CaB2SiO6 (space group R-3, rhombohedral) by DFT-PBEsol -> unit-cell volume (hexagonal axes) 282.8 Å³, number of atoms in the cell 30
TiSiO4 (space group Imm2, orthorhombic) by TPSS -> volume of the conventional unit cell 516.3 Å³, number of atoms in the cell 24
CuSnP2O8 (space group P21/m, monoclinic) by r²SCAN+U -> unit-cell volume 286.6 Å³, number of formula units Z 2
MoTiCN (space group P-3m1, trigonal) by PET-OMat-S (machine-learned potential) -> conventional cell volume 81.63 Å³, number of atoms in the cell 8
K2FeGe3Se8 (space group P21) by BLYP (remark: it relaxed far from the starting structure) -> volume of the conventional unit cell 1946 Å³, number of atoms in the cell 56, volume per atom 34.75 Å³
weberite-type TaY3O7 (space group C2221, orthorhombic) by DFT-PBEsol -> unit cell volume (Z = 4) 576.5 Å³, volume per atom 13.10 Å³
Zn2InZr (space group P4/mmm, tetragonal) by DFT-PBEsol -> unit-cell volume 70.68 Å³, number of atoms in the cell 4, volume per atom 17.67 Å³
LiGeP (space group R3m, rhombohedral) by PET-OMAD-S (machine-learned potential) -> unit-cell volume (hexagonal axes, Z = 3) 204.0 Å³
LiBiNb2O6 (space group P4/mmm) by SevenNet-l3i5 (machine-learned potential) -> unit-cell volume 132.2 Å³, number of formula units Z 1
MnCaF6 (space group P312, trigonal) by WC -> unit-cell volume (Z = 1) 108.0 Å³
PaAgS3 (space group Cmcm, orthorhombic) by DFT (r2SCAN) -> volume of the unit cell (20 atoms) 428.8 Å³, volume per atom 21.44 Å³
ZrIn2S4Cl2 (space group P-3m1, trigonal) by HSE06+D3 -> cell volume V 205.6 Å³, number of atoms in the cell 9